| Compound | Symmetry | Case | measured | Theory | Remark | Result |
|---|---|---|---|---|---|---|
| Rb4Ga4Sn19 | P-43n | - | - | r2SCAN+rVV10 | - | volume 32.1 Å³/atom |
| TlAgHgO2 | C2/c | - | - | r2SCAN+rVV10 | - | density 9.68 g/cm³; energy above competing phases 56 meV/atom; cohesive energy 2.85 eV/atom |
| orthorhombic SrPbO3 | Pnma, #62 | - | - | DFT (r2SCAN) | - | net magnetic moment 0.00 μB/atom |
| LiCr2O4 | C2/m, #12 | - | - | PBE+U | the magnetic order is undecided | largest atomic moment 2.21 μB; magnetisation 0.80 T; size of the spin polarisation at Fermi level 100 %; lead of parallel spins over the best other order 3 meV per magnetic atom |
| HfNiSn half-Heusler | - | - | - | PBEsol0 | - | calculated smallest direct gap 2.128 eV |
| RbIBr2 | P21/m, #11 | - | RbIBr2 (orthorhombic, Pnma): density 3.84 g/cm³ | r2SCAN+rVV10 | - | density 4.08 g/cm³; energy above competing phases 39 meV/atom; cohesive energy 2.36 eV/atom |
| Cs2BiGaI6 | Fm-3m, #225 | - | - | DFT (r2SCAN) | - | net magnetic moment 0.00 μB/atom |
| Al4As3P | P-43m, #215 | - | - | DFT-PBEsol | doubtful | mean electronic relative permittivity 9.215; mean lattice thermal conductivity at 300 K 48.72 W/(m K); mean lattice thermal conductivity at 300 K with a single isotope of each element 48.72 W/(m K); long-wavelength refractive index (mean over directions) 3.036 |
| SiONH | Pna21, #33 | - | - | hybrid DFT (HSE06) | - | calculated band gap 6.44 eV |
| CuHgSeI | Pna21, #33 | - | - | HSE06+D3 | - | calculated band gap 1.64 eV |
| Bi2Sb2STe5 | Pm | sheet, 1 layer | - | MACE-MPA-0+D3(BJ) (machine-learned potential) | - | cleavage energy 0.42 J/m2 |
| CuS2 | Pnnm, #58 | - | CuS2 (pyrite type, Pa-3): density 4.24 g/cm³ | r2SCAN+rVV10 | - | density 4.38 g/cm³; energy above competing phases -20 meV/atom; cohesive energy 3.64 eV/atom; states at Fermi level 0.41 per eV per atom |
| GaAs (dopant: Hg, doping density: 10^15.5/cm³, growth: 550 °C at anion share 0.42) | - | - | - | VASP (PBEsol) | - | log10 of the holes per cm³ 16.42; supersaturation -0.248 eV |
| ScRhGe2 | Pnma, #62 | - | - | DFT (r2SCAN) | - | volume 16.6 Å³/atom |
| ZrSi2 | Pnma, #62 | - | ZrSi2 (phase not stated): density 4.88 g/cm³ (orthorhombic) | DFT-PBE | - | density 4.79 g/cm³; energy above competing phases 59 meV/atom; cohesive energy 5.71 eV/atom; states at Fermi level 0.14 per eV per atom |
| SrZn2As2 | P-3m1, #164 | on the lattice of SrZn2Sb2 | - | DFT-PBEsol | - | elastic constant C44 18.32 GPa; Poisson's ratio (Hill average) 0.128; longitudinal speed of sound in a polycrystal 3.326 km/s; transverse speed of sound in a polycrystal 2.172 km/s; elastic Debye temperature 237.7 K |